K2CuHgF6 (No. 87) | r2SCAN+U | quadrupole coupling size (Cu): 116 MHz | highest NQR line (Cu): 57.8 MHz
gadolinium scandate (No. 62) | DFT (r2SCAN) | quadrupole coupling size (Sc): 6.22 MHz | highest NQR line (Sc): 1.20 MHz